Computed values

| Compound | Space group | Functional | Interband threshold energy E_ib [eV] | Absorptance averaged over the solar spectrum in the opaque limit [%] | Visible light transmittance of a 10 nm film [%] | Width of the energy range where the principal components of Re ε differ in sign [eV] | Average imaginary part of the interband relative permittivity (800–2500 nm) |
|---|---|---|---|---|---|---|---|
| RuCrO4 | I4_1md, #109 | r2SCAN+U | 0.39 | 67 | 61 | 0.00 | 10 |